Simulation summary

Ba$_4$NiZn$_3$ in Pmm2, no. 25 was studied in r2SCAN meta-GGA, where its field gradient Vzz (Ni) equals 2.73 ×10²¹ V/m², its field gradient's asymmetry (Ni) equals 0.79, its quadrupole coupling size (Ni) equals 10.7 MHz and its highest NQR line (Ni) equals 5.87 MHz.
Within r2SCAN meta-GGA, Ca$_2$PdZn$_{16}$ in R3m, no. 160 is found to have a field gradient Vzz (Pd) of 2.82 ×10²¹ V/m², a field gradient's asymmetry (Pd) of 0.00, a quadrupole coupling size (Pd) of 45.1 MHz and a highest NQR line (Pd) of 13.5 MHz.
Within r²SCAN+rVV10, BiTeS in C2/m, no. 12 is found to have a field gradient Vzz (Bi) of -15.5 ×10²¹ V/m², a field gradient's asymmetry (Bi) of 0.28, a quadrupole coupling size (Bi) of 158 MHz, a highest NQR line (Bi) of 26.2 MHz, a field gradient Vzz (Te) of 62.2 ×10²¹ V/m² and a field gradient's asymmetry (Te) of 0.05.
Ba$_5$Ag$_4$Zn in P4/mmm, no. 123 was studied in r2SCAN meta-GGA, where its field gradient Vzz (Zn) equals 0.79 ×10²¹ V/m², its field gradient's asymmetry (Zn) equals 0.00, its quadrupole coupling size (Zn) equals 2.33 MHz and its highest NQR line (Zn) equals 0.698 MHz.
monoclinic Rh₃CuB₂ in C2/m was studied in r2SCAN meta-GGA, where its field gradient Vzz (Cu) equals 0.35 ×10²¹ V/m², its field gradient's asymmetry (Cu) equals 0.82, its quadrupole coupling size (Cu) equals 1.85 MHz and its highest NQR line (Cu) equals 1.03 MHz.
CsYTiS$_4$ in P2$_1$/m, no. 11 was studied in r²SCAN+rVV10, where its field gradient Vzz (Ti) equals -3.15 ×10²¹ V/m², its field gradient's asymmetry (Ti) equals 0.68, its quadrupole coupling size (Ti) equals 18.8 MHz and its highest NQR line (Ti) equals 3.84 MHz.
MoNi12Al3 in P4/mmm was studied in r2SCAN meta-GGA, where its field gradient Vzz (Mo) equals 3.61 ×10²¹ V/m², its field gradient's asymmetry (Mo) equals 0.00, its quadrupole coupling size (Mo) equals 1.92 MHz and its highest NQR line (Mo) equals 0.576 MHz.
SrPd$_2$Ga$_2$ in P4/nmm, no. 129 was studied in r2SCAN meta-GGA, where its field gradient Vzz (Sr) equals 0.61 ×10²¹ V/m², its field gradient's asymmetry (Sr) equals 0.00, its quadrupole coupling size (Sr) equals 4.46 MHz and its highest NQR line (Sr) equals 0.744 MHz.
Ba$_2$SnBiSb in Pmmn, no. 59 was studied in r²SCAN+rVV10, where its field gradient Vzz (Ba) equals 3.28 ×10²¹ V/m², its field gradient's asymmetry (Ba) equals 0.54, its quadrupole coupling size (Ba) equals 18.7 MHz, its highest NQR line (Ba) equals 9.81 MHz, its field gradient Vzz (Sn) equals -29.2 ×10²¹ V/m² and its field gradient's asymmetry (Sn) equals 0.34.
Within r²SCAN+rVV10, Au$_3$Bi$_2$Sb$_2$ in C2/m, no. 12 is found to have a field gradient Vzz (Bi) of -19.6 ×10²¹ V/m², a field gradient's asymmetry (Bi) of 0.63, a quadrupole coupling size (Bi) of 200 MHz, a highest NQR line (Bi) of 32.2 MHz, a field gradient Vzz (Sb) of 9.09 ×10²¹ V/m² and a field gradient's asymmetry (Sb) of 0.20.
Zr$_6$SnBi in Pm$\bar{3}$, no. 200 was studied in r2SCAN meta-GGA, where its field gradient Vzz (Zr) equals 7.54 ×10²¹ V/m², its field gradient's asymmetry (Zr) equals 0.46, its quadrupole coupling size (Zr) equals 32.1 MHz, its highest NQR line (Zr) equals 9.27 MHz, its field gradient Vzz (Sn) equals 0.00 ×10²¹ V/m² and its field gradient Vzz (Bi) equals 0.00 ×10²¹ V/m².
Mo$_3$CrGa$_2$C$_2$ in P3m1, no. 156 was studied in r2SCAN meta-GGA, where its field gradient Vzz (Cr) equals 1.39 ×10²¹ V/m², its field gradient's asymmetry (Cr) equals 0.00, its quadrupole coupling size (Cr) equals 5.04 MHz and its highest NQR line (Cr) equals 2.52 MHz.
Within r2SCAN meta-GGA, Ti2Pd9Ge in P4/mmm is found to have a field gradient Vzz (Ti) of 0.28 ×10²¹ V/m², a field gradient's asymmetry (Ti) of 0.00, a quadrupole coupling size (Ti) of 1.65 MHz and a highest NQR line (Ti) of 0.354 MHz.
Na$_2$Tl$_2$Se$_3$ in C2/m, no. 12 was studied in r²SCAN+rVV10, where its field gradient Vzz (Na) equals 1.11 ×10²¹ V/m², its field gradient's asymmetry (Na) equals 0.02, its quadrupole coupling size (Na) equals 2.80 MHz, its highest NQR line (Na) equals 1.40 MHz, its field gradient Vzz (Tl) equals -22.0 ×10²¹ V/m² and its field gradient's asymmetry (Tl) equals 0.24.
C$_{10}$H$_8$FNO$_2$S in P$\bar{1}$, no. 2 was studied in r²SCAN+rVV10, where its field gradient Vzz (N) equals -8.23 ×10²¹ V/m², its field gradient's asymmetry (N) equals 0.25, its quadrupole coupling size (N) equals 4.07 MHz, its highest NQR line (N) equals 3.31 MHz, its field gradient Vzz (S) equals 2.40 ×10²¹ V/m² and its field gradient's asymmetry (S) equals 0.74.
Rb2AgAlSb2 in Ibam was studied in r²SCAN+rVV10, where its field gradient Vzz (Rb) equals -0.94 ×10²¹ V/m², its field gradient's asymmetry (Rb) equals 0.31, its quadrupole coupling size (Rb) equals 3.04 MHz, its highest NQR line (Rb) equals 1.54 MHz, its field gradient Vzz (Ag) equals 2.64 ×10²¹ V/m² and its field gradient's asymmetry (Ag) equals 0.06.